Computed values

Zn2InSbO6 (R3)
functional: r2SCAN meta-GGA
remark: signs depend on the cell's orientation
EO coefficient r13: -1.97 pm/V
EO coefficient r33: -1.11 pm/V
EO coefficient r51: -0.79 pm/V
EO coefficient r11: -0.55 pm/V
EO coefficient r22: 0.25 pm/V
EO coefficient r41: 0.00 pm/V

MgTiSiO5 (Cc)
functional: r2SCAN meta-GGA
remark: signs depend on the cell's orientation
EO coefficient r33: -82.0 pm/V
EO coefficient r53: 38.3 pm/V
EO coefficient r31: 33.1 pm/V
EO coefficient r13: -27.9 pm/V
EO coefficient r51: -17.7 pm/V
EO coefficient r11: 11.6 pm/V

SrB5O7F3 (No. 36)
functional: r2SCAN meta-GGA
remark: signs depend on the cell's orientation
EO coefficient r51: 1.29 pm/V
EO coefficient r13: 1.05 pm/V
EO coefficient r33: -0.68 pm/V
EO coefficient r42: -0.33 pm/V
EO coefficient r23: -0.04 pm/V

ordered MgSiAs0.5P1.5 (No. 5)
functional: r2SCAN meta-GGA
remark: signs depend on the cell's orientation
EO coefficient r32: 2.05 pm/V
EO coefficient r43: 1.99 pm/V
EO coefficient r61: -1.94 pm/V
EO coefficient r12: -1.86 pm/V
EO coefficient r41: 1.48 pm/V
EO coefficient r52: 1.45 pm/V

Ag2WSe4 (I-42m)
functional: r2SCAN and r2SCAN+rVV10
remark: signs depend on the cell's orientation
EO coefficient r41: -3.16 pm/V
EO coefficient r63: -2.88 pm/V

BaAu2SnSe3S (No. 1)
functional: r2SCAN and r2SCAN+rVV10
remark: signs depend on the cell's orientation
EO coefficient r63: -0.81 pm/V
EO coefficient r51: -0.68 pm/V
EO coefficient r41: 0.50 pm/V
EO coefficient r42: -0.48 pm/V
EO coefficient r12: 0.23 pm/V
EO coefficient r33: -0.12 pm/V

Tl3VSe4 (No. 217)
functional: r2SCAN and r2SCAN+rVV10
remark: signs depend on the cell's orientation
EO coefficient r41: -1.61 pm/V

SrAlSi5O2N7 (No. 1)
functional: r2SCAN meta-GGA
remark: signs depend on the cell's orientation
EO coefficient r22: 3.90 pm/V
EO coefficient r11: 2.64 pm/V
EO coefficient r12: -2.02 pm/V
EO coefficient r23: 1.79 pm/V
EO coefficient r62: 1.22 pm/V
EO coefficient r33: -0.87 pm/V